Computed values

r2SCAN+rVV10 predicts that tetragonal BiCaBa (I4/mmm, No. 139) has a formation energy of -1.05 eV/atom.